{"compound": "WFeO₄Cl", "space_group": "P4/nmm", "method": "r2SCAN+U+rVV10", "Fe spin moment magnitude (with SOC) [μ_B]": 3.94}
{"compound": "Pt₈RhV₂", "space_group": "C2/m", "method": "DFT-r2SCAN", "V spin moment magnitude (with SOC) [μ_B]": 1.06, "Rh spin moment magnitude (with SOC) [μ_B]": 0.18, "net spin moment μS from a spin-orbit calculation [μB per formula unit]": 1.72}
{"compound": "CrNb₂Ti₈Sb₅", "space_group": "I422", "method": "DFT-r2SCAN", "Ti spin moment magnitude (with SOC) [μ_B]": 0.29, "Cr spin moment magnitude (with SOC) [μ_B]": 2.64}
{"compound": "LiNbO3-type OsLiO₃", "space_group": "R3c", "method": "DFT-r2SCAN", "Os spin moment magnitude (with SOC) [μ_B]": 0.97}
{"compound": "GaGd₄SbS₉", "space_group": "Aea2", "method": "DFT-r2SCAN", "Gd spin moment magnitude (with SOC) [μ_B]": 6.94}
{"compound": "TiBi₂Tl₃Te₆", "space_group": "C2/m", "method": "r2SCAN+rVV10", "Ti spin moment magnitude (with SOC) [μ_B]": 0.92, "net spin moment μS from a spin-orbit calculation [μB per formula unit]": 0.93}
{"compound": "EuRuOsP2", "space_group": "I-4m2", "method": "DFT-r2SCAN", "Eu spin moment magnitude (with SOC) [μ_B]": 6.76, "net spin moment μS from a spin-orbit calculation [μB per formula unit]": 6.85}
{"compound": "Sn₇Mn₂La₃", "space_group": "Cmmm", "method": "DFT-r2SCAN", "Mn spin moment magnitude (with SOC) [μ_B]": 3.54}
{"compound": "Am2ON", "space_group": "R-3m", "method": "DFT-r2SCAN", "Am spin moment magnitude (with SOC) [μ_B]": 5.63, "N spin moment magnitude (with SOC) [μ_B]": 0.27, "net spin moment μS from a spin-orbit calculation [μB per formula unit]": 12.62}
{"compound": "UTe₂I₂", "space_group": "C2/m", "method": "r2SCAN+rVV10", "U spin moment magnitude (with SOC) [μ_B]": 2.04}
{"compound": "InPuO4(OH)2", "space_group": "P-1", "method": "r2SCAN+U", "Pu spin moment magnitude (with SOC) [μ_B]": 0.97}
{"compound": "Rb2NpBr4Cl2", "space_group": "C2/m", "method": "r2SCAN+U", "Np spin moment magnitude (with SOC) [μ_B]": 2.74}